| crystal | space group | case | method | result | expt. |
|---|---|---|---|---|---|
| LiCuMgS2 | P-3m1 | - | r2SCANh | calculated energy band gap 2.76 eV | - |
| C3H3S2I | P21/m, monoclinic | - | r2SCAN+D4 | net spin moment 0.00 μ_B/atom | - |
| NbCo4Pt5 | Pmmm, orthorhombic | - | r²SCAN | cell volume per atom 13.9 A^3/atom | - |
| Li2CuPb | F-43m, cubic | constrained to the Li2CuSn lattice | GGA-PBEsol | bulk modulus B0 69 GPa | - |
| B2 ScAl | - | - | r²SCAN | room-temperature resistivity 14.8 μΩ-cm | - |
| ScPd | Pm-3m | wavelength: 633, thickness: 10 | r²SCAN | CIE a* 8; b* 28; chroma √(a*² + b*²) 29; solar absorptance αs (flat surface) 37 %; luminous transmittance T_lum at a film thickness of 10 nm 60 %; width of the energy window where the principal components of Re ε differ in sign 0.00 eV | - |
| V2O5 | P-3m1, trigonal | - | r²SCAN | theoretical density 2.25 g/cm³; decomposition energy ΔEd (compound minus competing phases) 59 meV atom⁻¹; E_coh per atom 5.78 eV atom⁻¹ | V2O5 (Pmmn): density = 3.32 g/cm³ (293 K), cohesive energy = 5.6292 eV per atom (0 K) |
| MnP-type FeP | Pnma, orthorhombic | NM calculation | r²SCAN | theoretical density 6.52 g/cm³; E_coh per atom 4.40 eV atom⁻¹; total DOS at the Fermi energy 0.859 per eV per atom | FeP (MnP type, Pnma): density = 6.07 g/cm³ (298 K) |
| TaHS2 | P63/mmc, hexagonal | temperature: 300, bands: hse06, carriers: holes, doping: 19 | phonons at Γ and the response to a field (r2SCAN+rVV10) | static dielectric constant used in AMSET 9.5; effective polar optical phonon energy ħω_po 48 meV | - |
| Y3SbSe6 | C2/m | - | HSE | calculated energy band gap 1.79 eV | - |
| Sr2H2BrCl | P4mm, tetragonal | - | rev-vdW-DF2 | ΔH_mix relative to SrHCl (P4/nmm) and SrHBr (P4/nmm) 7.011 meV atom⁻¹ | - |
| Rb2SCl6 | Fm-3m, cubic | - | r2SCAN+rVV10 | net spin moment 0.00 μ_B/atom | - |